* CuNi in C2/m: r2SCAN with spin–orbit coupling Ni orbital moment for magnetization along the b axis 0.040 μB
* PtSi₄P₄ in P1: r²SCAN mean Bader basin volume V_Bader of Pt 23.7 Å3, mean Bader basin volume V_Bader of Si 10.2 Å3, mean Bader basin volume V_Bader of P 24.2 Å3
* UNa₃Sb₃Se₈ in R3̄m: r2SCAN+rVV10 Sb quadrupolar coupling magnitude 39.8 MHz, max. NQR freq. (Sb) 11.0 MHz
* Zn₃Pd₂NiSc₆ in Cmmm: r²SCAN V/N 17.8 A^3/atom
* Zn₂SrBaSi₂ in P3̄m1: r²SCAN imaginary part of the interband dielectric function at 0.5 eV 10, imaginary part of the interband dielectric function at 0.75 eV 10, imaginary part of the interband dielectric function at 1 eV 7.0, imaginary part of the interband dielectric function at 1.25 eV 11, imaginary part of the interband dielectric function at 1.5 eV 18, imaginary part of the interband dielectric function at 2 eV 15
* Sn₂Au₃ in Fdd2: r²SCAN electronic DOS at the Fermi energy 0.25 per eV per atom
* Nb₆Ba₁₁S₂₈ in P1: r2SCAN+rVV10 valence-band hole effective mass at an angle of 3° to the reciprocal axis a* 1.4 mₑ, hole effective mass at 3 degrees from the crystallographic c direction 4.7 mₑ, hole effective mass at 4° from the normal to the ac plane 13 mₑ
* Cd0.25Zn0.75SnAs2 in I-42d, random alloy: r2SCAN+rVV10 enthalpy of formation -0.23 eV per atom
* HfZrO4 in Pc, Sc on Hf's site next to Y on Hf's site, an ordered alloy: HSE (remark: shallow levels aren't counted) lowest stable charge state q_min -2 e
* PbTe₂ in Pa3̄: HSE06 with spin–orbit coupling intrinsic thermopower at 300 K -39 uV/K, intrinsic thermopower at 600 K 36 uV/K, intrinsic thermopower at 900 K 78 uV/K
* PtMn₂Br₈ in C2/m: r2SCAN+U+rVV10 enthalpy of formation -0.75 eV per atom
* PdFe₂KI₈ in P1̄: r2SCAN+U+rVV10 K 3p orbital occupancy per atom 6.0, occupied K 3p band center relative to the valence band maximum -13.33 eV, Fe 3d orbital occupancy per atom 6.3, occupied Fe 3d band center relative to the valence band maximum -4.32 eV, Pd 4d orbital occupancy per atom 8.9, occupied Pd 4d band center relative to the valence band maximum -3.02 eV
* PdNb₂ in P4/nmm, external pressure of 2 GPa: r²SCAN DOS within ~0.2 eV of EF 0.774 states/eV per atom
* L12 InPt₃: r²SCAN temperature coefficient of resistivity at 300 K 0.34 % per K, volume resistivity at 77 K 4.4 μΩ cm, 300 K resistivity of a 8 nm line along the most conductive of the three axes 34 μΩ cm, current-weighted MFP at 300 K 5.6 nm, Drude momentum relaxation time at 300 K 9.2 fs, electronic thermal conductivity from the Wiedemann–Franz law at 300 K 35 W/m·K
* HfO2 in Pca21, Sc on Hf's site next to Y on Hf's site: HSE binding energy Eb for Sc_Hf⁻ + Y_Hf⁻ ⇌ (Sc_Hf–Y_Hf)²⁻ (positive = bound) -0.13 eV
* SrPt3Au9 in C2/m: r²SCAN calculated band gap in the presence of spin-orbit coupling 0.00 eV